compound	symmetry	theory	alloy formation enthalpy from the P42/mnm parent compounds SnO<sub>2</sub> and GeO<sub>2</sub> [meV/atom]
Sn<sub>3</sub>GeO<sub>8</sub>	Immm, #71	PBEsol+D3(BJ)	31.86